DFT results

1. Dy2Fe17C3 (space group R-3m, No. 166): r2SCAN meta-GGA hull distance 46 meV/atom, N(E_F) 0.51 per eV per atom, band-structure Sommerfeld coefficient γ_band 26.6 mJ/(mol K²), density ρ 7.95 g/cm³, net magnetic moment excluding 4f moments 41.85 μB per formula unit
2. Ag2Br6Cl (space group C2/c, No. 15): r2SCAN+rVV10 hull distance 53 meV/atom, cohesive energy 2.04 eV/atom, N(E_F) 0.48 per eV per atom, band-structure Sommerfeld coefficient γ_band 10.17 mJ/(mol K²), density ρ 4.64 g/cm³
3. Zr4InGaN2 (space group P-6m2, No. 187): r2SCAN meta-GGA hull distance 36 meV/atom, cohesive energy 5.94 eV/atom, N(E_F) 0.29 per eV per atom, band-structure Sommerfeld coefficient γ_band 5.36 mJ/(mol K²), density ρ 7.14 g/cm³
4. La3Ni4P4 (space group Immm, No. 71): r2SCAN meta-GGA hull distance 35 meV/atom, cohesive energy 5.17 eV/atom, N(E_F) 0.44 per eV per atom, band-structure Sommerfeld coefficient γ_band 11.6 mJ/(mol K²), density ρ 6.76 g/cm³
5. CrMn4Ru (space group C2, No. 5): r2SCAN meta-GGA hull distance 247 meV/atom, cohesive energy 3.64 eV/atom, N(E_F) 0.64 per eV per atom, band-structure Sommerfeld coefficient γ_band 9.06 mJ/(mol K²), density ρ 7.40 g/cm³
6. BaCePt2As2 (space group P-3m1, No. 164): r2SCAN meta-GGA hull distance 0.0 meV/atom, cohesive energy 5.15 eV/atom, N(E_F) 0.82 per eV per atom, band-structure Sommerfeld coefficient γ_band 11.64 mJ/(mol K²), density ρ 9.48 g/cm³, energy of formation including the spin-orbit interaction -1.274 eV/atom
7. Tm2CoIn8 (space group P4/mmm, No. 123): r2SCAN meta-GGA hull distance 0.0 meV/atom, N(E_F) 0.37 per eV per atom, band-structure Sommerfeld coefficient γ_band 9.6 mJ/(mol K²), density ρ 8.84 g/cm³, net magnetic moment excluding 4f moments 0.00 μB per formula unit
8. CaRhGa5 (space group P4/mmm, No. 123): r2SCAN meta-GGA hull distance 66 meV/atom, cohesive energy 3.58 eV/atom, N(E_F) 0.29 per eV per atom, band-structure Sommerfeld coefficient γ_band 4.83 mJ/(mol K²), density ρ 6.42 g/cm³